Computed values

Compound, Symmetry, Theory, Result
Sr2AgAuO4, No. 12, r2SCAN, volume of the unit cell 249.9 Å³; number of atoms in the cell 16; volume per atom 15.62 Å³
YbH2, Pnma, PBEsol, volume of the unit cell 128.4 Å³; number of formula units Z 4
InGa3S4, P3m1, PBE+D3(BJ), volume of the unit cell 181.7 Å³; number of formula units Z 1
titanium (Ti), No. 223, PBEsol, volume of the unit cell (8 atoms) 133.8 Å³
NiAs-type PtSn, P63/mmc, LDA, volume of the unit cell (4 atoms) 78.21 Å³; volume per atom 19.55 Å³
ordered Mg0.2Zn0.8Se0.2Te0.8, No. 44, MACE-MPA-0 (machine-learned potential), volume of the unit cell 589.7 Å³; number of atoms in the cell 20
YLuO3, No. 155, MACE-MPA-0+D3(BJ) (machine-learned potential), volume of the unit cell (hexagonal axes) 419.5 Å³; number of formula units Z 6
Al7Te8I3Cl2, No. 1, r²SCAN+D4, volume of the unit cell (40 atoms) 1341 Å³
Li8SiGeO8, Amm2, PBE, volume of the unit cell 343.5 Å³; number of atoms in the cell 36
W4Ag3, No. 42, EAM (force field), volume of the unit cell 471.4 Å³; number of formula units Z 4
CsCl-type HfPt, -, r2SCAN, volume of the unit cell (2 atoms) 36.42 Å³
ScIn2N3, Cmc21, r2SCAN, volume of the unit cell 365.7 Å³; number of formula units Z 4
PbCd5Se2S3Te, No. 8, PET-OMat-S+D3(BJ) (machine-learned potential), volume of the unit cell 703.5 Å³; number of atoms in the cell 24
Rb3SeS4, No. 12, r²SCAN+rVV10, volume of the unit cell 514.1 Å³; number of formula units Z 2
CuS2, C2/m, r2SCAN, volume of the unit cell 299.9 Å³; number of formula units Z 6
samarium orthoniobate (SmNbO4), No. 15, r2SCAN, volume of the unit cell (Z = 4) 310.6 Å³